Computed values

According to DFT-r2SCAN, hexagonal Ti₃Ni₂IrGa₃ (P6̄2m, hexagonal) has a spectral reflectance R(λ) at 450 nm of 52 %, a spectral reflectance R(λ) at 550 nm of 55 %, a spectral reflectance R(λ) at 633 nm of 55 % and a spectral reflectance R(λ) at 650 nm of 54 %.
At the HISS level, tetragonal Sn₄S₅ (I4/m, tetragonal) shows an average DOS within approximately ±0.4 eV of the Fermi level of 0.315 states/eV per atom.
According to r2SCAN, with independent particles, MnFeCo2 (Fm-3m) has an extinction coefficient k of the film at 193 nm of 1.88, a film n at 193 nm of 0.91 and an absorber thickness for OD = 3 at λ = 193 nm of 60 nm.
At the r2SCAN with HSE06 band edges level, the Oᵢ defect in monoclinic AuAsO₄ (C2/c, monoclinic) (remark: further charges may be stable) shows a zero-phonon line for electron capture in charge state +1 of 2.69 eV, a relaxation energy for electron capture in charge state +1 of 1.81 eV, an emission maximum assuming radiative electron capture by a center of charge +1 of 0.88 eV and a spectral width of the emission at T = 300 K (e⁻ capture, initial q = +1) of 0.76 eV.
According to DFT-HSE06, rhombohedral HgPb₄S₅ (R3̄m, rhombohedral) has a formation energy per atom of -0.45 eV atom⁻¹.
At the r2SCAN+rVV10 level, Na2ZnBr4 (Pnma) shows a modulus of rigidity of 7.4 GPa, a Young modulus of 19.6 GPa, a Poisson coefficient of 0.32, a volumetric mass density of 3.56 g/cm3, a bulk modulus (K) of 17.7 GPa and a universal elastic anisotropy index of 0.33.
According to DFT-r2SCAN, tetragonal LaHfZrIr₂ (I4̄m2, tetragonal) has a DOS at the Fermi level of 0.75 per eV per atom.
According to r2SCAN+rVV10, triclinic C₂₀H₁₈N₄ (P1̄, triclinic) has a ΔE_hull of 205 meV atom⁻¹, a cohesive energy of the solid of 5.11 eV atom⁻¹ and a volumetric mass density of 1.35 g/cm3.
According to DFT-r2SCAN, tetragonal BiU₃N₄ (P4/mmm, tetragonal) has an ε1 at 633 nm of 9.6 and an optical dielectric constant (imaginary part, 633 nm) of 14.
According to DFT-r2SCAN, hexagonal TaAu₃ (P6̄m2, hexagonal) has a mean atomic volume of 17.6 Å^3/atom.
At the DFT-r2SCAN level, orthorhombic La₂CoIr (Amm2, orthorhombic) shows a La 5d orbital occupancy per atom of 2.3, an occupied La 5d band center relative to the Fermi level of -2.09 eV, a La 4f orbital occupancy per atom of 0.2, an occupied La 4f band center relative to the Fermi level of -1.66 eV, a Co 3d orbital occupancy per atom of 7.7 and an occupied Co 3d band center relative to the Fermi level of -2.01 eV.
At the r2SCAN+U level, triclinic Fe₂InSnO₆ (P1, triclinic) (at 600 K) shows a κL along a in a single 100 nm grain of 3.0 W/m·K, a phonon thermal conductivity in the b direction inside one 100 nm grain of 3.2 W/m·K and a lattice thermal conductivity along the c axis within a single 100 nm grain of 3.0 W/m·K.
According to HSE06 + SOC, electrons in Cd4TeSe3 (Pmm2) has a S (600 K, doping 1e+18 cm⁻³) of -302 uV/K and a S (600 K, doping 1e+19 cm⁻³) of -131 uV/K.
According to DFT-HSE06, the monoclinic Sc₂MnFeCGe₂(010) surface (Cm, monoclinic) (5.5 Å film) (remark: doubtful) has an E_vac − EF of 4.13 eV.
According to HISS, orthorhombic CeGaO₃ (cerium gallate) (Pnma, orthorhombic) has a largest atomic spin magnetic moment of 0.944 Bohr magnetons.
At the DFT-r2SCAN level, trigonal Sr₃Al₂WO₉ (P3̄m1, trigonal) (at 600 K) shows a median free path ℓ of the phonons that carry heat of 8.4 nm, a median group velocity vg of the heat carriers of 3.6 km s⁻¹ and a median relaxation time of heat-carrying phonons of 2.8 ps.
At the r2SCANh level, rutile-type iron(II) fluoride (remark: in its own antiferromagnetic order) shows a magnetic moment of 0.00 μB/atom. In the lab, FeF2 (amorphous) shows a saturation moment per atom of 1.3 μB (film, approximate; saturated at high field, below 21 K, magnetization).
According to r2SCAN+rVV10, Pbcn Mo2C(101) on R-3m PdCoO2(01-12) has a work of separation per unit area of 3.03 J m⁻², a smallest cross-interface atomic separation of 2.02 Å and a ΔΦ (Mo₂C relative to PdCoO₂) of -0.934 eV.
At the r2SCAN+rVV10 level, 1L-WSi₂N₄/NbS₂ shows an ideal work of separation (unrelaxed) of 0.342 J m⁻², an interface distance d of 3.30 Å, a WF of the contact of 6.28 eV and an E_vac(with sheet) − E_vac(without sheet) of -1.06 eV.
According to DFT-r2SCAN, hexagonal HoIrIn (P6̄2m, hexagonal) has an In 5p orbital occupancy per atom of 2.1 and an occupied In 5p band center relative to the Fermi level of -3.07 eV.
According to r2SCAN+rVV10, P6₃/mmc Ti₂AlN(0001) on top of P4₂/mnm SnO₂(100) has a smallest cross-interface atomic separation of 1.92 Å and a potential step due to the interface dipole of -1.04 eV.
At the r2SCAN+U and HSE06 level, CoCrO3 (R-3) shows an ωLO,max of 735 cm-1.
According to DFT-r2SCAN, monoclinic Pt₅B₂ (C2/c, monoclinic) has a formation energy per atom of -0.22 eV atom⁻¹.
According to Boltzmann equation in r2SCAN, rhombohedral ZnPd₃O₇ (R3̄, rhombohedral) (temperature: 300) has an average κL at 300 K (BTE, r2SCAN) of 38.56 W/m·K, a lowest directional κL at 300 K (r2SCAN) of 7.98 W/m·K, a κL,max/κL,min (r2SCAN, 300 K) of 6.7, a mean relative phonon linewidth at 300 K (r2SCAN) of 0.6 % and a relative coherence contribution to the lattice thermal conductivity at 300 K (BTE, r2SCAN) of 1.01 %.